Calculated properties

## tetragonal PbSbO2Br in I4mm
GGA-PBE results
volume of the conventional unit cell (10 atoms): 205.7 Å³

## wurtzite InSb
r²SCAN results
unit cell volume (4 atoms): 141.0 Å³